DFT results

ScIrGa$_2$ [No. 11]
functional: DFT (PBEsol)
unit cell volume (8 atoms): 131.4 Å³

Ga$_4$SSe$_5$ [No. 12]
functional: r2SCAN meta-GGA
unit cell volume: 432.2 Å³
number of formula units Z: 2
volume per atom: 21.61 Å³

rock-salt tantalum monocarbide
functional: MS2
unit-cell volume (Z = 4): 88.00 Å³
volume per atom: 11.00 Å³

CsScBr$_4$ [No. 88]
functional: DFT (PBE)
cell volume V: 1078 Å³
number of atoms in the cell: 24
volume per atom: 44.93 Å³